Simulation summary

When NiAg3O6 [Cmmm] is calculated with GGA-PBEsol (remark: without LO-TO splitting), the highest zone-center phonon is 653 cm⁻¹.
When β-FeP4 is calculated with r2SCAN + SOC (remark: The undoped crystal's own electrons and holes change the coefficient by 10 μV/K or more up to 10¹⁸ per cm³ at 900 K, and the second set's often at heavier doping and lower temperature too. Those values hang on the gap, and on giving electrons and holes the same relaxation time. r2SCAN usually makes a gap too narrow), the undoped conductivity over relaxation time (600 K) is 0.00033 ×10¹⁸ per Ω m s and the undoped conductivity over relaxation time (900 K) is 0.021 ×10¹⁸ per Ω m s.
When BaBiS2F [P4/nmm] is calculated with r²SCAN, the electronic permittivity by r2SCAN is 9.81.
We ran r2SCAN+SOC on ZrWTi2Si4 [Pm] and found that its formation energy is -0.6 eV per atom.
When K5AgO2Se [P4/mmm] (at the lattice parameters of K5AgO2Po) is calculated with GGA-PBEsol (remark: doubtful), the hole mass (harmonic mean over directions) is 2.172 m_e.
When P21/c As2Se3(010) on I4mm Pb2ZrTiO6(110) [perovskite (100)] is calculated with r2SCAN+rVV10, the work of separation is 0.44 J/m², the shortest distance across is 2.85 Å and the interface dipole is -0.40 eV.
We ran r2SCAN+U on Cu3ZnNi4O12 [Im-3] and found that its wavelength (dip in reflectance) is 520 nm and its reflectance (dip in reflectance) is 27 %.
When a neutral Sc monovacancy (V_Sc) (13-fold site) in Sc3Rh2Ag [P4/mmm] (24 atoms per supercell) is calculated with r²SCAN, the mean outward shift of the defect site's first shell of neighbours is -0.046 Å and the largest shift of a host atom is 0.177 Å.
We ran r²SCAN on Y4Ni3Zn [Pmm2] and found that its plasma frequency is 3.28 eV, its rms Fermi velocity is 3.52 ×10⁵ m/s, its resistivity times mean free path is 17.6 ×10⁻¹⁶ Ω m², its lowest plasma frequency is 2.04 eV, its highest plasma frequency is 3.78 eV and its resistivity times mean free path along best axis is 13.4 ×10⁻¹⁶ Ω m².
We ran r2SCAN+rVV10 on Cd(0001) on a LaAlO3(10−10) (rhombohedral perovskite type) substrate (remark: this method failed a lab check: a work of adhesion's change between two substrates) and found that its work of separation is 0.58 J/m², its work of adhesion (at most twice the metal's surface energy) is 0.58 J/m² and its contact angle is 75 degrees.
We ran r²SCAN on MgWPd6 [P4/mmm] and found that its reflectance (450 nm) is 63 %, its reflectance (550 nm) is 62 %, its reflectance (633 nm) is 62 % and its reflectance (650 nm) is 63 %.
We ran r2SCAN+rVV10 on the (001) surface of CsLiZnO2 [I-4m2] and found that its surface energy is 0.5 J/m².